First-principles data

Compound & Symmetry & System & Method & Remark & Result \\
\hline
Zr6TiSb2 & #189 & - & r2SCAN & - & states at the Fermi level 0.50 per eV per atom \\
K2MnGeF6 & #148 & - & r2SCAN & - & net moment 0.50 μB/atom \\
non-crystalline Y40O60 & - & point defect As_Y, averaged over sites & HSE06 & this method missed its lab check; a learned potential made the glass; only 2 of 5 sites gave a value & vertical level above valence band (charge +2 to +1) 4.79 eV; vertical level below conduction band (charge +2 to +1) 0.41 eV \\
RhPt9In2 & P4/mmm & - & r2SCAN & - & electrons per atom (filled shells, In 5p) 2.1; band centre from the Fermi level (filled shells, In 5p) -4.87 eV \\
Mg2TcO4 & #44 & - & r2SCAN & - & nearest neighbours (Mg–O) 1.92 Å; nearest neighbours (Tc–O) 1.99 Å \\
Nb2PdPt & Cmmm & - & r2SCAN & - & reflectance (450 nm) 51 %; reflectance (550 nm) 64 %; reflectance (633 nm) 66 %; reflectance (650 nm) 66 % \\
CaMg9Ag3 & #12 & - & r2SCAN & - & reflectance (450 nm) 73 %; reflectance (550 nm) 76 %; reflectance (633 nm) 78 %; reflectance (650 nm) 79 % \\
WCo2Ni & #123 & neutral point defect V_Co, supercell size: 32 atoms & r2SCAN & - & mean outward shift of the defect site's first shell of neighbours -0.018 Å; largest shift of a host atom 0.086 Å \\
CaBF5 & Pmn21 & - & SevenNet-0 (machine-learned potential) & - & volume 11.5 Å³/atom \\
BaAlGeF & #129 & calculated at 600 K & r2SCAN & - & lattice thermal conductivity within one 100 nm grain (a) 2.8 W/(m K); lattice thermal conductivity within one 100 nm grain (b) 2.8 W/(m K); lattice thermal conductivity within one 100 nm grain (c) 0.98 W/(m K) \\
GaAlS2Se & #8 & +1% (100) biaxial strain & HSE12 & - & computed smallest direct gap 3.429 eV; energy relative to the unstrained cell 1.261 meV/atom; mean in-plane stress, positive in tension 0.853 GPa \\
trigonal CaMg2N2(10-11) grown on hexagonal BeO(10-10) & - & - & r²SCAN+rVV10 with HSE06 band edges & - & valence offset (film less substrate) 4.02 eV; conduction offset (film less substrate) -2.27 eV \\
CsRbHfCl6 & #163 & - & r²SCAN+rVV10 & - & mean Bader basin volume (Cs) 38.5 Å³; mean Bader basin volume (Rb) 29.2 Å³; mean Bader basin volume (Hf) 11.4 Å³; mean Bader basin volume (Cl) 34.8 Å³ \\
HfPt2S2Se4 & #156 & at p = 0.5 GPa & rev-vdW-DF2 & - & volume 21.3 Å³/atom \\
SmRhZn & #62 & - & r2SCAN & - & resistivity rise at 300 K 0.35 % per K; resistivity at 77 K 6.1 μΩ cm; resistivity of 8nm wire along best of three axes at 300 K 33 μΩ cm; current weighted mean free path at 300 K 6.0 nm; Drude lifetime at 300 K 10 fs; electronic thermal conductivity by Wiedemann Franz at 300 K 24 W/(m K) \\
orthorhombic MoO3(100) with an orthorhombic GeSe(001) overlayer & - & - & r²SCAN+rVV10 & - & work of separation 0.327 J/m²; shortest distance across 2.73 Å; interface dipole -1.64 eV \\
SrCaZnBi2 & Cmc21 & at 300 K & r²SCAN+rVV10 & - & frequency below which heat is carried in 100 nm grains (50%) 45 cm-1; frequency below which heat is carried in 100 nm grains (90%) 146 cm-1 \\
Hf-ended SrHfO3(010) (orthorhombic perovskite structure) covered by Fe(110) & - & - & r²SCAN+rVV10 & this method failed a lab check: a work of adhesion's change between two substrates & work of separation 1.63 J/m²; work of adhesion (at most twice the metal's surface energy) 1.63 J/m²; contact angle 115 degrees \\
ordered Na1.5Li0.5BeF4 & #14 & - & r²SCAN shifted to the HSE06 gap & - & onset of direct absorption at 1 per μm 9.84 eV; computed onset above band gap 0.27 eV; onset of direct absorption at 10 per μm 10.28 eV; direct absorption at 589 nm 0.00 per μm; efficiency of an ideal solar cell 0.5 μm thick by direct absorption 0.0 % \\
Mg3MoN4 & #31 & +1.5% (010) biaxial strain & HSE06 & - & volume 12.9 Å³/atom \\
K3O(NO2) & I4cm & - & r2SCAN & - & electron Frohlich coupling 5.97; hole Frohlich coupling 3.33; hole polaron binding 110 meV; mean longitudinal polar phonon 31 meV \\
Li6Cu4Zn4BeSi5S20 & I-4 & Ni on Cu's site & r²SCAN, against HSE06's band edges & - & defect's donor level, below the conduction-band bottom 2.60 eV; defect's acceptor level, above the valence-band top 2.73 eV; defect's deepest level, from the nearer band edge 1.00 eV; peak energy of the acceptor's emission 2.33 eV; defect's classical barrier to capture 4.99 eV \\
Ca4FeO5 & #12 & - & r²SCAN+U & - & volume 13.0 Å³/atom \\
Mg5Zr4 & #139 & (110)-plane biaxial strain: +2%, cell clamped out of plane & WC & - & density of states within about 0.2 eV of the Fermi level 0.732 states/eV per atom \\
RbBiGeO4 & P21/m & - & r2SCAN & - & energy above hull 25 meV/atom; cohesive energy 4.28 eV/atom; density 5.41 g/cm³; formation energy with spin-orbit coupling -1.606 eV/atom \\
Ba2SrS3 & #164 & calculated at 600 K & r²SCAN+rVV10 & - & lattice thermal conductivity (a) 2.4 W/(m K); lattice thermal conductivity (b) 2.4 W/(m K); lattice thermal conductivity (c) 2.5 W/(m K) \\
LaYCo8B2 & #191 & - & r2SCAN & - & site moments (La) -0.20 μB; site moments (Y) -0.23 μB; site moments (B) -0.08 μB \\
SrPdH4 & #71 & - & HSE06 & - & bulk modulus 37 GPa \\
InGa5Bi6 & #156 & -1% (0001) biaxial strain & PET-OMAD-S (machine-learned potential) & - & lowest optical phonon at the zone centre (negative if imaginary) 16.73 cm⁻¹ \\
TbRuGe & #62 & - & r2SCAN & - & interband ε2 (3 eV) 14; interband ε2 (5 eV) 10 \\
Ba2IrPtAl4 & #38 & - & r2SCAN & - & bulk modulus 63 GPa \\
Rb2SnTe5 & I4/mcm & (110) surface, ending in half a plane of Rb over Te & r²SCAN+rVV10 & - & mean surface energy 0.30 J/m²; mean tensile surface stress averaged over directions 0.1 N/m \\